{"formula": "tetragonal Rb₂MgCrF₆", "sg": "#139", "xc": "r2SCAN+U", "field gradient's asymmetry (Cr)": 0.00}
{"formula": "rhombohedral Nb₂Ru₃Si₂", "sg": "#160", "case": "holes", "xc": "r2SCAN + SOC", "remark": "The undoped crystal's own electrons and holes change the coefficient by 10 μV/K or more up to 10¹⁸ per cm³ at 300 K, up to 10²⁰ at 600 K and up to 10²⁰ at 900 K, and the second set's often at heavier doping and lower temperature too. Those values, of which some even have their sign reversed, hang on the gap, and on giving electrons and holes the same relaxation time. HSE06 gives these bands a gap of 0.65 eV", "Seebeck coefficient at 300 K (doping 1e+18 per cm³) [μV/K]": 328, "Seebeck coefficient at 300 K (doping 1e+19 per cm³) [μV/K]": 326, "Seebeck coefficient at 300 K (doping 1e+20 per cm³) [μV/K]": 162, "Seebeck coefficient at 300 K (doping 1e+21 per cm³) [μV/K]": 92}
{"formula": "TiNi14Zn", "sg": "P4/mmm", "xc": "DFT (r2SCAN)", "log moment slope with log volume": 1.18, "hydrostatic bulk modulus [GPa]": 206}
{"formula": "Y6AgTe5", "sg": "C2/m", "xc": "r2SCAN+rVV10", "unscreened plasma energy of free electrons [eV]": 2.30, "least unscreened plasma energy over polarisations [eV]": 2.22, "lowest plasmon [eV]": 15.48, "plasmonic quality −ε1/ε2 at 633 nm": 0.02, "sunlight absorbed by an opaque piece [%]": 57, "daylight through a 10 nm film [%]": 58}
{"formula": "orthorhombic CaZn₃", "sg": "#63", "xc": "DFT (r2SCAN)", "formation energy [eV per atom]": -0.3}
{"formula": "trigonal Fe₅Ge", "sg": "#164", "xc": "DFT (r2SCAN)", "mean Bader charge (Fe) [e]": 0.08, "mean Bader charge (Ge) [e]": -0.41}
{"formula": "monoclinic C₁₀H₁₄CrN₂NaO₈", "sg": "#15", "xc": "r2SCAN+rVV10", "elastic constant (C46) [GPa]": 1.6}
{"formula": "K2Ce2PuSe6", "sg": "C2/m", "xc": "r2SCAN+rVV10", "mean Bader charge (K) [e]": 0.81, "mean Bader charge (Ce) [e]": 1.85, "mean Bader charge (Pu) [e]": 1.80, "mean Bader charge (Se) [e]": -1.19}
{"formula": "Y2MgAu2", "sg": "P4/mbm", "xc": "DFT (r2SCAN)", "nearest neighbours (Y–Au) [Å]": 2.93, "nearest neighbours (Mg–Au) [Å]": 3.08}
{"formula": "triclinic C₁₀H₇Cl₂NO", "sg": "#2", "xc": "r2SCAN+rVV10", "shear modulus [GPa]": 6.0, "Young's modulus [GPa]": 15.6, "Poisson ratio": 0.30, "density [g/cm³]": 1.69, "hydrostatic bulk modulus [GPa]": 12.5, "universal anisotropy index": 2.7}
{"formula": "monoclinic SnSiSe₃", "sg": "#14", "xc": "r2SCAN+rVV10", "energy above hull [meV/atom]": 10, "cohesive energy [eV/atom]": 3.76, "density [g/cm³]": 4.63, "formation energy with spin-orbit coupling [eV/atom]": -0.478}
{"formula": "SbOCl", "sg": "C2/m", "xc": "r2SCAN+rVV10 shifted to the HSE06 gap", "refractive index at 589 nm (at 5° from c)": 1.90, "refractive index at 589 nm (along b)": 2.06, "refractive index at 589 nm (nearly perpendicular to the bc plane)": 2.17}